Computed values

Calculations on Sr2BN2Br (space group R-3m) (at 600 K) with r2SCAN yield a constant-volume heat capacity of 1.73 MJ/(m³ K).